Calculations on AgCo₃Pd₂Se₈ in R3m, no. 160 with DFT (r2SCAN) yield a colour CIELAB (L*) of 75, a colour CIELAB (a*) of 0.00, a colour CIELAB (b*) of 3 and a colour CIELAB (C*) of 3. Calculations on KAuI₂Br₂ in P2₁/c, no. 14 with r2SCAN+rVV10 yield a mean Bader basin volume (K) of 23.5 Å³, a mean Bader basin volume (Au) of 23.0 Å³, a mean Bader basin volume (I) of 43.8 Å³ and a mean Bader basin volume (Br) of 36.6 Å³. With r2SCAN+rVV10, we obtain for Rb₂NaNbS₄ in Fddd, no. 70 a calculated Kane energy of the transition across the least direct gap of 0.02 eV. With PET-MAD-S 1.6+D3(BJ) (machine-learned potential), we obtain for KNbN2 in Fd-3m (remark: without LO-TO splitting) a top optical phonon of 1090 cm⁻¹.